Calculated properties

Crystal & Symmetry & Method & Remark & Result & lab value \\
\hline
CuZn3Ga & #63 & r²SCAN & - & E above hull 50 meV/atom; cohesive energy 2.25 eV atom⁻¹; total DOS at the Fermi energy 0.20 per eV per atom; unrenormalized Sommerfeld coefficient γ0 2.40 mJ/(mol K²); density 7.64 g/cm³ & - \\
Cr7Se8 & #12 & r²SCAN & - & E above hull 9 meV/atom; cohesive energy 3.74 eV atom⁻¹; total DOS at the Fermi energy 0.36 per eV per atom; unrenormalized Sommerfeld coefficient γ0 12.9 mJ/(mol K²); density 5.61 g/cm³ & density = 5.91 g/cm³ (monoclinic, X-ray density, X-ray diffraction) \\
NiCuAl2 & #123 & r²SCAN & - & E above hull 19 meV/atom; cohesive energy 4.40 eV atom⁻¹; total DOS at the Fermi energy 0.22 per eV per atom; unrenormalized Sommerfeld coefficient γ0 2.04 mJ/(mol K²); density 5.96 g/cm³ & - \\
BaAuBi & #109 & r2SCAN+rVV10 & - & E above hull 64 meV/atom; cohesive energy 3.72 eV atom⁻¹; total DOS at the Fermi energy 0.12 per eV per atom; unrenormalized Sommerfeld coefficient γ0 0.84 mJ/(mol K²); density 9.19 g/cm³; SOC-corrected formation energy -0.837 eV atom⁻¹ & - \\
AmBS3 & #33 & r²SCAN & - & E above hull 33 meV/atom; cohesive energy 4.70 eV atom⁻¹; total DOS at the Fermi energy 0.16 per eV per atom; unrenormalized Sommerfeld coefficient γ0 1.90 mJ/(mol K²); density 5.78 g/cm³; SOC-corrected formation energy -1.245 eV atom⁻¹ & - \\
Ho3Cu4Sn4 & #12 & r²SCAN & 4f levels left out & E above hull 9 meV/atom; total DOS at the Fermi energy 0.20 per eV per atom; unrenormalized Sommerfeld coefficient γ0 5.3 mJ/(mol K²); density 9.13 g/cm³; SOC-corrected formation energy -0.555 eV atom⁻¹ & - \\
NdRu2Ge2 & #139 & r²SCAN & - & E above hull 0.0 meV/atom; total DOS at the Fermi energy 0.41 per eV per atom; unrenormalized Sommerfeld coefficient γ0 4.85 mJ/(mol K²); density 8.93 g/cm³ & - \\
Ag5Au4Zn4 & #87 & r²SCAN & - & E above hull 55 meV/atom; cohesive energy 2.71 eV atom⁻¹; total DOS at the Fermi energy 0.25 per eV per atom; unrenormalized Sommerfeld coefficient γ0 7.7 mJ/(mol K²); density 12.43 g/cm³; SOC-corrected formation energy -0.103 eV atom⁻¹ & - \\
Hf2Au6Zn & #12 & r²SCAN & - & E above hull 19 meV/atom; cohesive energy 4.31 eV atom⁻¹; total DOS at the Fermi energy 0.33 per eV per atom; unrenormalized Sommerfeld coefficient γ0 6.93 mJ/(mol K²); density 16.54 g/cm³; SOC-corrected formation energy -0.480 eV atom⁻¹ & - \\
FeRuRh2Ir4 & #123 & r²SCAN & - & E above hull 60 meV/atom; cohesive energy 6.32 eV atom⁻¹; total DOS at the Fermi energy 0.99 per eV per atom; unrenormalized Sommerfeld coefficient γ0 18.64 mJ/(mol K²); density 17.07 g/cm³; SOC-corrected formation energy -0.037 eV atom⁻¹ & - \\
RhPt2Ge4 & R-3m & r²SCAN & - & E above hull 104 meV/atom; cohesive energy 4.98 eV atom⁻¹; total DOS at the Fermi energy 0.34 per eV per atom; unrenormalized Sommerfeld coefficient γ0 5.53 mJ/(mol K²); density 10.81 g/cm³; SOC-corrected formation energy -0.353 eV atom⁻¹ & - \\
Ti2NH & #156 & r²SCAN & - & E above hull 0.0 meV/atom; cohesive energy 5.43 eV atom⁻¹; total DOS at the Fermi energy 0.25 per eV per atom; unrenormalized Sommerfeld coefficient γ0 2.40 mJ/(mol K²); density 4.78 g/cm³ & - \\